Computed values

monoclinic V₃Ti₂C₄ [C2/m] by DFT (r2SCAN) → E_hull 43 meV per atom, cohesive energy 6.73 eV atom⁻¹, N(EF) 0.42 per eV per atom, unenhanced Sommerfeld coefficient γ 8.91 mJ/(mol K²), volumetric mass density 5.33 g/cm3
layered perovskite SRO214 (Sr2RuO4) by PBEsol+DMFT → electronic heat capacity coefficient 18.522 mJ/(mol K²); vs experimental value: Sommerfeld coefficient 38.01 mJ/(mol K²) (K2NiF4 type)
YIn2Bi [P4/mmm] by r2SCAN+rVV10 → E_hull 95 meV per atom, cohesive energy 3.52 eV atom⁻¹, N(EF) 0.43 per eV per atom, unenhanced Sommerfeld coefficient γ 4.00 mJ/(mol K²), volumetric mass density 8.34 g/cm3, formation energy with SOC -0.465 eV atom⁻¹
monoclinic ScCe₂Rb₂S₆ [C2/m] by r2SCAN+rVV10 → E_hull 32 meV per atom, cohesive energy 5.05 eV atom⁻¹, N(EF) 0.93 per eV per atom, unenhanced Sommerfeld coefficient γ 24.2 mJ/(mol K²), volumetric mass density 3.55 g/cm3
orthorhombic Sn₂LaSb₂ [Cmcm] by r2SCAN+rVV10 → E_hull 87 meV per atom, cohesive energy 3.89 eV atom⁻¹, N(EF) 0.32 per eV per atom, unenhanced Sommerfeld coefficient γ 3.80 mJ/(mol K²), volumetric mass density 6.97 g/cm3, formation energy with SOC -0.540 eV atom⁻¹
CaLaCuZn [F-43m] by DFT (r2SCAN) → E_hull 39 meV per atom, cohesive energy 3.04 eV atom⁻¹, N(EF) 0.64 per eV per atom, unenhanced Sommerfeld coefficient γ 6.00 mJ/(mol K²), volumetric mass density 5.28 g/cm3
monoclinic UCe₂Sr₃P₆ [C2/m] by r2SCAN+rVV10 → E_hull 0.0 meV per atom, cohesive energy 4.94 eV atom⁻¹, N(EF) 0.89 per eV per atom, unenhanced Sommerfeld coefficient γ 25.1 mJ/(mol K²), volumetric mass density 5.07 g/cm3, formation energy with SOC -1.466 eV atom⁻¹
MnScThO5 [Pc] by PET-OMat, harmonic, on a structure that the potential relaxed and DFT didn't → first phononic band gap edge ratio from a machine-learned interatomic potential (upper/lower, 1 when there is no gap) 1, ZPE (MLIP) 60.0 meV per atom, S_vib (298 K, MLIP) 161.6 J/(mol K)